DFT-r2SCAN run on Hf3GaN (space group Cmcm, No. 63) finished: total magnetic moment = 0.00 μB/formula unit
r2SCAN+U run on Nb2VO4 (space group Pbcn, No. 60) finished: total magnetic moment = 0.00 μB/formula unit
DFT-r2SCAN run on Zr3Fe8Sn (space group R3m) finished: total magnetic moment = 16.00 μB/formula unit
DFT-r2SCAN run on AlZr4N3 (space group P63/mmc, No. 194) finished: total magnetic moment = 0.00 μB/formula unit
DFT-r2SCAN run on SrLa2Mg2Sn3 (space group P4/mmm, No. 123) finished: total magnetic moment = 0.00 μB/formula unit
DFT-r2SCAN run on KMg4P3 (space group Cmcm) finished: total magnetic moment = 0.00 μB/formula unit
DFT-r2SCAN run on UZrN2 (space group I41/amd, No. 141) (remark: the magnetic order is undecided) finished: total magnetic moment = 1.8 μB/formula unit
DFT-r2SCAN run on Hf2GeSb (space group Cmcm) finished: total magnetic moment = 0.00 μB/formula unit
DFT-r2SCAN run on Co3Ga3O8 (space group P4332, No. 212) finished: total magnetic moment = 0.00 μB/formula unit
DFT-r2SCAN run on Sc3Ni4Ge4 (space group Immm) finished: total magnetic moment = 0.00 μB/formula unit
DFT-r2SCAN run on BaPtSn (space group Pnma, No. 62) finished: total magnetic moment = 0.00 μB/formula unit
DFT-r2SCAN run on NiRh3Zn4 (space group P4/mmm, No. 123) finished: total magnetic moment = 0.00 μB/formula unit